Calculated properties

* Mg2ScN in R-3m: r2SCAN+SOC volume of the unit cell (hexagonal axes) 210.9 Å³, number of formula units Z 3, volume per atom 17.57 Å³
* ZrNiCuAl in F-43m: PET-OMAD-S (machine-learned potential) volume of the unit cell 228.2 Å³, number of formula units Z 4